With DFT-HSE06, we obtain for L12 AlPt3 a cell volume V of 58.36 Å³ and a number of formula units Z of 1.
With rVV10, we obtain for CH8AsN3O4 (space group P21/c) a cell volume V of 636.3 Å³ and a number of formula units Z of 4.
With DFT-PBE, we obtain for V3Fe3C (space group Fd-3m) a cell volume V of 1247 Å³, a number of atoms in the cell of 112 and a volume per atom of 11.13 Å³.
Calculations on fluorite-type PrH2 with rev-vdW-DF2 yield a cell volume V of 169.3 Å³ and a number of formula units Z of 4.
Calculations on SnPuOSe2 (space group P4/nmm) with r2SCAN+rVV10 yield a cell volume V of 219.5 Å³, a number of atoms in the cell of 10 and a volume per atom of 21.95 Å³.
With DFT-r2SCAN, we obtain for Be2LaH7 (space group P21) a cell volume V (20 atoms) of 203.6 Å³ and a volume per atom of 10.18 Å³.
Calculations on Nb2K3AsSe11 (space group Cc) with revPBE+D3 yield a cell volume V of 1778 Å³ and a number of atoms in the cell of 68.
With DFT-HSE06, we obtain for RhCo3Zn4 (space group P4/mmm) (remark: doubtful: the cell isn't fully relaxed) a cell volume V of 108.3 Å³ and a number of atoms in the cell of 8.
Calculations on SnCoMg2 (space group P63/mmc) with MACE-MPA-0 (machine-learned potential) yield a cell volume V (Z = 2) of 144.6 Å³ and a volume per atom of 18.07 Å³.
Calculations on Ag4Ni3Co (space group R3m) with MACE-MPA-0 (machine-learned potential) yield a cell volume V (hexagonal axes, 24 atoms) of 349.6 Å³.
With DFT-r2SCAN, we obtain for Na4MgCr3O12 (space group I-4) a cell volume V of 1026 Å³, a number of atoms in the cell of 80 and a volume per atom of 12.83 Å³.
With DFT-r2SCAN, we obtain for ScSrSi (space group P4/nmm) a cell volume V of 163.4 Å³, a number of atoms in the cell of 6 and a volume per atom of 27.23 Å³.
With PET-OMat-S+D3(BJ) (machine-learned potential), we obtain for Ge6SnSi3C6 (space group Pm) a cell volume V of 224.6 Å³ and a number of formula units Z of 1.
Calculations on VRuCoNiSi8 (space group Cm) with MACE-MPA-0 (machine-learned potential) yield a cell volume V of 338.2 Å³ and a number of atoms in the cell of 24.
With DFT-r2SCAN, we obtain for perovskite MgNaH3 a cell volume V (Z = 4) of 219.6 Å³ and a volume per atom of 10.98 Å³.
Calculations on GaIn2Sb3 (space group I-4m2) with revPBE+D3 yield a cell volume V of 406.3 Å³ and a number of atoms in the cell of 12.
Calculations on Al2InYN4 (space group R3m) with DFT-PBEsol yield a cell volume V (hexagonal axes, Z = 3) of 261.0 Å³.
Calculations on fluorite TiO2 with DFT-PBE yield a cell volume V (Z = 4) of 112.4 Å³.
Calculations on MnHf3Sc3Sb2 (space group P-62m) with DFT-r2SCAN yield a cell volume V of 198.5 Å³, a number of atoms in the cell of 9 and a volume per atom of 22.05 Å³.
Calculations on ZnSi3ON4 (space group C2/m) with DFT-r2SCAN yield a cell volume V of 403.9 Å³, a number of formula units Z of 4 and a volume per atom of 11.22 Å³.
With MACE-MPA-0 (machine-learned potential), we obtain for chalcopyrite GaAgSe2 a cell volume V of 413.5 Å³ and a number of formula units Z of 4.
Calculations on TaCuS2 (space group P63/mmc) with DFT-r2SCAN yield a cell volume V of 141.8 Å³, a number of atoms in the cell of 8 and a volume per atom of 17.73 Å³.
Calculations on Ga3PAs2 (space group I-4m2) with GFN1-xTB (tight binding) yield a cell volume V of 281.7 Å³ and a number of formula units Z of 2.
Calculations on Mg2ZnCl6 (space group P-31m) with r2SCAN+rVV10 yield a cell volume V (Z = 1) of 195.3 Å³.